1. triclinic C$_6$H$_{24}$Cl$_6$N$_3$Sb in P$\bar{1}$: r²SCAN+rVV10 average volume of nitrogen atoms by Bader partitioning 12.5 Å³, average volume of hydrogen atoms by Bader partitioning 5.3 Å³, average volume of antimony atoms by Bader partitioning 20.6 Å³, average volume of carbon atoms by Bader partitioning 9.3 Å³, average volume of chlorine atoms by Bader partitioning 32.6 Å³
2. triclinic C$_2$H$_6$K$_3$O$_8$P in P$\bar{1}$: r²SCAN+rVV10 average volume of potassium atoms by Bader partitioning 19.1 Å³, average volume of hydrogen atoms by Bader partitioning 3.5 Å³, average volume of carbon atoms by Bader partitioning 6.3 Å³, average volume of phosphorus atoms by Bader partitioning 2.9 Å³, average volume of oxygen atoms by Bader partitioning 17.6 Å³
3. RbNiPuS3 in Cmcm: r²SCAN average volume of rubidium atoms by Bader partitioning 27.8 Å³, average volume of nickel atoms by Bader partitioning 13.0 Å³, average volume of plutonium atoms by Bader partitioning 18.8 Å³, average volume of sulfur atoms by Bader partitioning 29.7 Å³
4. antifluorite Mg2Ge in Fm-3m: r²SCAN average volume of magnesium atoms by Bader partitioning 7.3 Å³, average volume of germanium atoms by Bader partitioning 50.0 Å³
5. Sr6N2Te3 in R-3c: r²SCAN+rVV10 average volume of strontium atoms by Bader partitioning 20.0 Å³, average volume of nitrogen atoms by Bader partitioning 21.7 Å³, average volume of tellurium atoms by Bader partitioning 51.9 Å³
6. trigonal W$_2$CrKO$_8$ in P$\bar{3}$m1: r²SCAN+U average volume of potassium atoms by Bader partitioning 19.0 Å³, average volume of chromium atoms by Bader partitioning 7.5 Å³, average volume of tungsten atoms by Bader partitioning 11.8 Å³, average volume of oxygen atoms by Bader partitioning 17.5 Å³
7. tetragonal Zn$_2$NiCo in I4/mmm: r²SCAN average volume of cobalt atoms by Bader partitioning 12.0 Å³, average volume of nickel atoms by Bader partitioning 12.4 Å³, average volume of zinc atoms by Bader partitioning 11.6 Å³
8. monoclinic V$_2$PuK$_3$O$_8$ in C2/m: r²SCAN+U average volume of potassium atoms by Bader partitioning 19.8 Å³, average volume of plutonium atoms by Bader partitioning 18.9 Å³, average volume of vanadium atoms by Bader partitioning 7.6 Å³, average volume of oxygen atoms by Bader partitioning 17.6 Å³
9. Zr2Al3C4 in P63/mmc: r²SCAN average volume of zirconium atoms by Bader partitioning 11.8 Å³, average volume of aluminum atoms by Bader partitioning 4.2 Å³, average volume of carbon atoms by Bader partitioning 17.9 Å³
10. tetragonal Ag$_6$BaP$_2$ in P4/mmm: r²SCAN average volume of barium atoms by Bader partitioning 26.4 Å³, average volume of silver atoms by Bader partitioning 18.2 Å³, average volume of phosphorus atoms by Bader partitioning 23.2 Å³
11. Re3Tc in P63/mmc: r²SCAN average volume of rhenium atoms by Bader partitioning 14.9 Å³, average volume of technetium atoms by Bader partitioning 13.6 Å³
12. MoPt6Zn in P4/mmm: r²SCAN average volume of molybdenum atoms by Bader partitioning 12.0 Å³, average volume of platinum atoms by Bader partitioning 16.3 Å³, average volume of zinc atoms by Bader partitioning 10.2 Å³
13. orthorhombic SnAlSr$_2$Te$_5$ in Cmc2$_1$: r²SCAN+rVV10 average volume of strontium atoms by Bader partitioning 20.7 Å³, average volume of aluminum atoms by Bader partitioning 8.5 Å³, average volume of tin atoms by Bader partitioning 23.8 Å³, average volume of tellurium atoms by Bader partitioning 44.5 Å³
14. monoclinic Ga$_4$Mg$_5$ in C2/m: r²SCAN average volume of magnesium atoms by Bader partitioning 7.6 Å³, average volume of gallium atoms by Bader partitioning 35.5 Å³
15. cubic NiFeTi$_4$ in F$\bar{4}$3m: r²SCAN average volume of titanium atoms by Bader partitioning 12.6 Å³, average volume of iron atoms by Bader partitioning 19.5 Å³, average volume of nickel atoms by Bader partitioning 20.1 Å³
16. orthorhombic La$_6$N$_3$S$_4$Cl in Pnma: r²SCAN average volume of lanthanum atoms by Bader partitioning 21.6 Å³, average volume of nitrogen atoms by Bader partitioning 18.7 Å³, average volume of sulfur atoms by Bader partitioning 30.3 Å³, average volume of chlorine atoms by Bader partitioning 26.7 Å³
17. tetragonal Ga$_4$CuSc$_5$ in P4/mmm: r²SCAN average volume of scandium atoms by Bader partitioning 12.1 Å³, average volume of copper atoms by Bader partitioning 21.8 Å³, average volume of gallium atoms by Bader partitioning 25.3 Å³
18. orthorhombic ScAgGeS$_3$ in Cmcm: r²SCAN average volume of silver atoms by Bader partitioning 21.5 Å³, average volume of scandium atoms by Bader partitioning 10.0 Å³, average volume of germanium atoms by Bader partitioning 17.5 Å³, average volume of sulfur atoms by Bader partitioning 25.9 Å³
19. monoclinic CuNiBa in P2$_1$/m: r²SCAN+rVV10 average volume of barium atoms by Bader partitioning 47.1 Å³, average volume of nickel atoms by Bader partitioning 16.1 Å³, average volume of copper atoms by Bader partitioning 21.4 Å³
20. Rb3Mg2NpS6 in C2/m: r²SCAN+rVV10 average volume of rubidium atoms by Bader partitioning 26.2 Å³, average volume of magnesium atoms by Bader partitioning 6.0 Å³, average volume of neptunium atoms by Bader partitioning 18.1 Å³, average volume of sulfur atoms by Bader partitioning 31.5 Å³
21. Nb4CS5 in C2/m: r²SCAN average volume of niobium atoms by Bader partitioning 12.2 Å³, average volume of carbon atoms by Bader partitioning 11.7 Å³, average volume of sulfur atoms by Bader partitioning 22.7 Å³
22. monoclinic Mo$_3$TlO$_8$ in C2/m: r²SCAN+U average volume of thallium atoms by Bader partitioning 30.4 Å³, average volume of molybdenum atoms by Bader partitioning 11.8 Å³, average volume of oxygen atoms by Bader partitioning 17.9 Å³
23. rhombohedral GaNi$_8$Sc$_3$ in R3m: r²SCAN average volume of scandium atoms by Bader partitioning 10.4 Å³, average volume of nickel atoms by Bader partitioning 13.7 Å³, average volume of gallium atoms by Bader partitioning 15.1 Å³
24. triclinic C$_{17}$H$_{15}$N$_3$S$_2$ in P$\bar{1}$: r²SCAN+rVV10 average volume of carbon atoms by Bader partitioning 10.3 Å³, average volume of hydrogen atoms by Bader partitioning 6.3 Å³, average volume of nitrogen atoms by Bader partitioning 13.0 Å³, average volume of sulfur atoms by Bader partitioning 28.4 Å³
25. monoclinic UBa$_2$Li$_2$Se$_5$ in C2/m: r²SCAN+rVV10 average volume of lithium atoms by Bader partitioning 3.7 Å³, average volume of barium atoms by Bader partitioning 27.5 Å³, average volume of uranium atoms by Bader partitioning 21.1 Å³, average volume of selenium atoms by Bader partitioning 37.7 Å³
26. trigonal Ga$_3$NaO$_2$F$_6$ in P$\bar{3}$m1: r²SCAN average volume of sodium atoms by Bader partitioning 8.2 Å³, average volume of gallium atoms by Bader partitioning 7.0 Å³, average volume of oxygen atoms by Bader partitioning 15.8 Å³, average volume of fluorine atoms by Bader partitioning 14.8 Å³
27. EuHf(PO4)2 in C2/m: r²SCAN average volume of europium atoms by Bader partitioning 19.7 Å³, average volume of hafnium atoms by Bader partitioning 9.9 Å³, average volume of phosphorus atoms by Bader partitioning 2.8 Å³, average volume of oxygen atoms by Bader partitioning 16.1 Å³
28. Na4AgCl5 in Immm: r²SCAN average volume of sodium atoms by Bader partitioning 9.1 Å³, average volume of silver atoms by Bader partitioning 19.9 Å³, average volume of chlorine atoms by Bader partitioning 32.5 Å³
29. tetragonal Ga$_4$Ti$_2$Y in I4/mmm: r²SCAN average volume of yttrium atoms by Bader partitioning 15.8 Å³, average volume of titanium atoms by Bader partitioning 12.5 Å³, average volume of gallium atoms by Bader partitioning 20.8 Å³
30. rhombohedral CrSiTe$_3$ in R$\bar{3}$: r²SCAN+rVV10 average volume of chromium atoms by Bader partitioning 12.7 Å³, average volume of silicon atoms by Bader partitioning 16.3 Å³, average volume of tellurium atoms by Bader partitioning 36.8 Å³
31. orthorhombic Ir$_2$MgCa$_2$ in Immm: r²SCAN average volume of calcium atoms by Bader partitioning 14.1 Å³, average volume of magnesium atoms by Bader partitioning 7.8 Å³, average volume of iridium atoms by Bader partitioning 35.7 Å³
32. monoclinic C$_5$H$_8$N$_{10}$ in P2$_1$: r²SCAN+rVV10 average volume of carbon atoms by Bader partitioning 8.2 Å³, average volume of hydrogen atoms by Bader partitioning 3.3 Å³, average volume of nitrogen atoms by Bader partitioning 15.5 Å³